First-principles data

DFT-r2SCAN gives L21 Fe2TaGa an energy above hull of 56 meV/atom, a cohesive energy of 5.18 eV/atom, a states at Fermi level of 0.40 per eV per atom, an unenhanced Sommerfeld coefficient of 3.76 mJ/(mol K²), a density of 11.3 g/cm³ and a formation energy with spin-orbit coupling of -0.152 eV/atom.

DFT-r2SCAN predicts that Y2Ni4Al5 (Fmmm, orthorhombic) has an energy above hull of 84 meV/atom, a cohesive energy of 4.65 eV/atom, a states at Fermi level of 0.39 per eV per atom, an unenhanced Sommerfeld coefficient of 10.0 mJ/(mol K²) and a density of 5.09 g/cm³.

DFT-r2SCAN predicts that IrZn6 (Fm-3m, cubic) has an energy above hull of 49 meV/atom, a cohesive energy of 2.44 eV/atom, a states at Fermi level of 0.30 per eV per atom, an unenhanced Sommerfeld coefficient of 4.90 mJ/(mol K²), a density of 9.28 g/cm³ and a formation energy with spin-orbit coupling of -0.159 eV/atom.

DFT-r2SCAN gives Sc3Zr3NiTe2 (P-62m, hexagonal) an energy above hull of 10 meV/atom, a cohesive energy of 4.97 eV/atom, a states at Fermi level of 0.80 per eV per atom, an unenhanced Sommerfeld coefficient of 17.10 mJ/(mol K²), a density of 6.16 g/cm³ and a formation energy with spin-orbit coupling of -0.702 eV/atom.

DFT-r2SCAN predicts that YbMnGe (Pnma, orthorhombic) has an energy above hull of 0.0 meV/atom, a cohesive energy of 3.67 eV/atom, a states at Fermi level of 0.61 per eV per atom, an unenhanced Sommerfeld coefficient of 4.32 mJ/(mol K²), a density of 8.31 g/cm³ and a formation energy with spin-orbit coupling of -0.640 eV/atom.

PBEsol+DMFT gives Ti2Ag3 (Cmcm, orthorhombic) an electronic heat capacity coefficient γ of 27.355 mJ/(mol K²).

DFT-r2SCAN predicts that Sr2CaRhO6 (P21/c) has an isochoric heat capacity (50 K) of 39 J/(mol K), an isochoric heat capacity (100 K) of 95 J/(mol K), an isochoric heat capacity (200 K) of 168 J/(mol K), an isochoric heat capacity (298 K) of 203 J/(mol K), an isochoric heat capacity (600 K) of 235 J/(mol K) and an isochoric heat capacity (1000 K) of 244 J/(mol K).

DFT-r2SCAN predicts that LaPd2Sn (Pnma, orthorhombic) has an energy above hull of 0.0 meV/atom, a cohesive energy of 4.75 eV/atom, a states at Fermi level of 0.31 per eV per atom, an unenhanced Sommerfeld coefficient of 2.92 mJ/(mol K²), a density of 8.79 g/cm³ and a formation energy with spin-orbit coupling of -0.897 eV/atom.